Simulation summary

compound & symmetry & theory & remark & result \\
\hline
zinc thioaluminate & No. 11 & r2SCAN+rVV10 & - & magnetic moment 0.00 μB/formula unit \\
Mn$_2$CoO$_6$ & No. 162 & rev-vdW-DF2+SOC & doubtful: the run may have ended in a false, metastable or unconverged electronic or spin state & magnetic moment 5.00 μB per formula unit \\
GaTiO3 & Cmcm & r2SCAN+U & - & net magnetic moment 0.00 μB/formula unit \\
Pd$_4$Sn & No. 87 & PBE & - & net magnetic moment per formula unit 0.00 μB \\